First-principles data

Compound & Space group & Case & Method & Remark & Result \\
\hline
K$_{3}$NbSe$_{2}$Te$_{2}$(1 1 0) surface & No. 42 & 12.1 Å thick layer & HISS & - & computed smallest direct gap 2.420 eV \\
InUCl$_{4}$ & No. 15 & - & r2SCAN+U & - & electrons per atom (filled shells, In 5s) 1.9; band centre from the valence band top (filled shells, In 5s) -3.28 eV; electrons per atom (filled shells, In 5p) 0.7; electrons per atom (filled shells, U 6d) 1.6; electrons per atom (filled shells, U 5f) 3.2; band centre from the valence band top (filled shells, U 5f) -0.20 eV \\
Mg$_{5}$Ag & No. 123 & - & r2SCAN & - & electrons per atom (filled shells, Ag 4d) 9.9; band centre from the Fermi level (filled shells, Ag 4d) -5.53 eV \\
WNi$_{4}$Al$_{3}$ & No. 139 & - & HSE06 & doubtful: it includes the strain energy of another functional's geometry & energy of formation -0.40 eV per atom \\
Y$_{2}$CoIrGa$_{4}$ & No. 38 & Ir-193 Mossbauer data & r2SCAN & - & isomer shift against Ir metal (Ir) 0.50 mm/s \\
monoclinic ZrO$_{2}$ & - & complex formed by niobium substituting for zirconium and nitrogen substituting for oxygen & HSE06 & - & net spin moment (charge +3) 1 μB; net spin moment (charge 0) 0 μB; net spin moment (charge -1) 1 μB; net spin moment (charge -2) 2 μB \\
C6H10Cl4CuN8 & P21/c & - & r2SCAN+rVV10 & - & mean Bader charge (Cu) 1.08 e; mean Bader charge (C) 0.52 e; mean Bader charge (N) -0.45 e; mean Bader charge (H) 0.13 e; mean Bader charge (Cl) -0.46 e \\
Mn$_{2}$CrS$_{3}$ & No. 15 & - & r2SCAN & - & largest atomic moment 4.19 μB; magnetisation 0.00 T; lead of parallel spins over the best other order -158 meV per magnetic atom \\